First-principles data

Crystal & Symmetry & System & Method & Phonon contribution to the basal-plane electrical resistivity at room temperature [μΩ·cm] & Phonon-limited resistivity along the c axis at room temperature [μΩ·cm] & Electron-phonon coupling constant λ & Mean free path of electrons at room temperature [nm] \\
\hline
tetragonal NiPdGe & P4/nmm, #129 & uniaxial [001] strain of +0.5% & DFT-PBEsol & 11.88 & 12.61 & 0.121 & 25.40 \\
Ge2 Ta1 V2 Zr1 & P4mm & - & DFT-r2SCAN & 21.22 & 55.46 & 0.272 & 7.471 \\
hexagonal InSc$_{2}$N & P6$_{3}$/mmc, #194 & keeping the Y$_{2}$InN lattice & DFT-PBEsol & 31.60 & 171.3 & 0.514 & 3.583 \\